First-principles data

AlAs (aluminum arsenide), interstitial H atom
functional: HSE
trap level E_t − E_v (+/-): 1.09 eV
trap depth E_c − E_t (+/-): 1.00 eV

diamond (carbon), substitutional Ge dopant complexed with a native C interstitial
functional: r²SCAN
trap level E_t − E_v (+/0): 0.47 eV
trap level E_t − E_v (0/-): 2.58 eV

amorphous InO (atomic ratio In:O = 40:60), interstitial Cu atom, arithmetic mean over sites
functional: HSE
remark: this method failed its lab check; a learned potential made the glass
trap level E_t − E_v (3+/2+): 0.57 eV
trap depth E_c − E_t (3+/2+): 1.55 eV

α-gallium phosphate in No. 152, S incorporated on the O sublattice, 6c (0.13, 0.73, 0.8)
functional: r2SCAN with HSE06 band edges
trap level E_t − E_v (2+/+): 0.55 eV
trap depth E_c − E_t (2+/+): 6.13 eV
trap level E_t − E_v (+/0): 1.64 eV
trap depth E_c − E_t (+/0): 5.05 eV

Cu₂BaGeS₄ in No. 152, Ba antisite on the Cu site
functional: HSE
trap level E_t − E_v (+/-): 1.90 eV
trap depth E_c − E_t (+/-): 0.48 eV

Hf2ON2 in P1, Si on N's site, site 1a at 0.74 0.49 0.95
functional: HSE
trap level E_t − E_v (3+/+): 1.63 eV
trap depth E_c − E_t (3+/+): 1.52 eV

HfZrO4 in Pc, La on Hf's site, an ordered alloy
functional: PBE0
remark: the host may rearrange around La_Hf(+1); the host may rearrange around La_Hf(+2)
trap level E_t − E_v (2+/+): 0.77 eV

Pb₂ZrTiO₆ (PZT 50/50) in No. 160, Cr incorporated on the Pb sublattice, 3a (0, 0, 0)
functional: HSE
trap level E_t − E_v (3+/+): 1.06 eV
trap depth E_c − E_t (3+/+): 2.84 eV
trap level E_t − E_v (+/0): 1.90 eV
trap depth E_c − E_t (+/0): 2.01 eV
trap level E_t − E_v (0/-): 3.09 eV
trap depth E_c − E_t (0/-): 0.81 eV

CdCON₂H₄Cl₂ in No. 2, N vacancy, on the 2i (0.23, 0.84, 0.42) site
functional: r2SCAN+rVV10 with HSE06 band edges
remark: further charges may be stable
trap level E_t − E_v (+/0): 3.66 eV
trap depth E_c − E_t (+/0): 1.60 eV

Janus SnSeS, S vacancy
functional: DD-RSH-CAM
remark: further charges may be stable
trap level E_t − E_v (2+/0): 1.10 eV
trap depth E_c − E_t (2+/0): 0.78 eV

Hg3CdS4 in Pmn21, Li on Cd's site
functional: HSE
trap level E_t − E_v (+/-): 0.35 eV
trap depth E_c − E_t (+/-): 0.54 eV

CuBaSeF in No. 129, Se vacancy
functional: r2SCAN with HSE06 band edges
trap level E_t − E_v (2+/0): 0.57 eV
trap depth E_c − E_t (2+/0): 1.98 eV
trap level E_t − E_v (0/-): 1.94 eV
trap depth E_c − E_t (0/-): 0.61 eV
trap level E_t − E_v (-/2-): 2.15 eV
trap depth E_c − E_t (-/2-): 0.40 eV